Calculated properties

Compound; Symmetry; Functional; Result
marcasite-type OsSb₂; -; DFT-PBEsol; "cell volume 127.6 Å³; number of atoms in the cell 6"
cubic BaSnO3; Pm-3m; DFT (LDA); "cell volume (5 atoms) 69.32 Å³; volume per atom 13.86 Å³"
Fe1 Pd1; P6₃/mmc; MACE-MPA-0 (machine-learned potential); "cell volume (Z = 2) 56.30 Å³; volume per atom 14.07 Å³"
Nb3 O6 Y1; R32; DFT (r2SCAN); "cell volume (hexagonal axes, 30 atoms) 383.4 Å³; volume per atom 12.78 Å³"
β-Co; -; PET-OMat-S (machine-learned potential); "cell volume 43.50 Å³; number of atoms in the cell 4; volume per atom 10.87 Å³"
S1 Te3 Zn4; P1; PET-OMAD-S (machine-learned potential); "cell volume 205.5 Å³; number of formula units Z 1; volume per atom 25.68 Å³"
Ge1 Ni6 Zn5; Cmmm; DFT (r2SCAN); "cell volume 279.8 Å³; number of formula units Z 2"
Ge3 La6 S14; P3; DFT (r2SCAN); "cell volume 552.0 Å³; number of atoms in the cell 23; volume per atom 24.00 Å³"
Ta8AlGaGe2; P422; HISS+SOC; cell volume (12 atoms) 199.6 Å³
Ge3 Pb1; R3m; LAK; "cell volume (hexagonal axes, 12 atoms) 351.6 Å³; volume per atom 29.30 Å³"
ScInSe2; R-3m; DFT (r2SCAN); "cell volume (hexagonal axes) 306.8 Å³; number of atoms in the cell 12"
O3 Pb1 Ti1; Pm3̄m; PBE+U; "cell volume 63.76 Å³; number of atoms in the cell 5"